Computed values

GGA-PBEsol predicts that D022 Ni₃Al has a density of 7.700 g/cm³, a mean distance to the nearest neighbour of 2.469 Å, a lattice constant a of 3.601 Å, a lattice constant c of 6.756 Å and a mean distance from the Ni site to its 12 nearest neighbours of 2.494 Å. In experiments on Ni3Al (Pm-3m), the density is 7.5 g/cm³.
r²SCAN predicts that Y2BiRuO8 (Cmmm) has a density of 6.25 g/cm³.
r²SCAN+rVV10 gives amorphous silicon zirconium magnesium oxide (Si₀.₇₅Zr₀.₁₆Mg₀.₀₉O₁.₉₁) (remark: a learned potential made the glass) a density of 2.745 g/cm³, a Young's modulus of 70.682 GPa, a mean coordination of the cations of 4.298, a mean bond length of 1.753 Å and a formation energy of -3.046 eV/atom.
r²SCAN+rVV10 predicts that Ga₃AsS₃ (No. 8) has a density of 4.20 g/cm³, an energy above competing phases of 25 meV/atom and a cohesive energy of 3.74 eV/atom.
r²SCAN+U predicts that orthorhombic TmMnO₃ has a density of 8.20 g/cm³ and an energy above competing phases of 30 meV/atom.
r²SCAN+rVV10 gives a-IGTO (In:Sn:Ga = 77:17:6) (remark: a learned potential made the glass) a density of 6.805 g/cm³, a Young's modulus of 108.045 GPa, a mean coordination of the cations of 5.667, a mean bond length of 2.134 Å and a formation energy of -1.796 eV/atom.
r²SCAN+rVV10 predicts that amorphous Zr57Ti43 oxide (remark: a learned potential made the glass) has a density of 4.955 g/cm³, a Young's modulus of 129.377 GPa, a mean coordination of the cations of 6.260, a mean bond length of 2.062 Å and a formation energy of -3.511 eV/atom.
r²SCAN gives MgWRh₂ (No. 225) a density of 11.56 g/cm³, an energy above competing phases of 247 meV/atom, a cohesive energy of 5.28 eV/atom and a states at Fermi level of 0.98 per eV per atom.
r²SCAN gives MoCo3Ni3 (P21/m) a density of 9.46 g/cm³, an energy above competing phases of 25 meV/atom and a cohesive energy of 4.83 eV/atom.
a learned potential predicts that a-Te-Sb-Si (10 at.% Sb and 7 at.% Si, balance Te) has a density of 5.622 g/cm³, a number density of 28.204 atoms/nm³ and a mean coordination of 2.700.
r²SCAN predicts that Zr₂PdSi₂ (No. 71) has a density of 6.743 g/cm³, a mean distance to the nearest neighbour of 2.556 Å, a lattice constant a of 3.810 Å, a lattice constant b of 5.407 Å, a lattice constant c of 8.248 Å and a shortest distance from Pd to another atom of 2.436 Å.
r²SCAN+rVV10 predicts that ScInHfS₅ (No. 15) has a density of 4.53 g/cm³, an energy above competing phases of 39 meV/atom and a cohesive energy of 5.19 eV/atom.
r²SCAN gives ZrO2 (P-6) (no spin) a density of 6.77 g/cm³ and a cohesive energy of 7.41 eV/atom. As measured, ZrO2 (P21/c) has a cohesive energy of 7.59 eV per atom (atomization enthalpy at 298 K, from measured heats, thermochemical cycle). As measured, ZrO2 (phase not stated) has a density of 6.1 g/cm³ (structural zirconia ceramic).
r²SCAN+rVV10 predicts that a-Te-Ge (17 at.% Ge, balance Te) (remark: a learned potential made the glass) has a density of 5.494 g/cm³, a Young's modulus of 18.993 GPa, a mean coordination of 2.500, a mean bond length of 2.744 Å and a formation energy of 0.092 eV/atom.
r²SCAN+rVV10 gives MnRh₃Sb₄ (No. 6) a density of 8.94 g/cm³, a cohesive energy of 4.45 eV/atom and a states at Fermi level of 0.232 per eV per atom.
r²SCAN predicts that Ca₂Pt₃ZnGe₄ (No. 115) has a density of 9.02 g/cm³.